| Crystal | Space group | Method | Conventional cell volume [Å³] | Number of formula units Z |
|---|---|---|---|---|
| CoIrGeSi3 | Cm | hybrid DFT (HSE06) | 170.8 | 2 |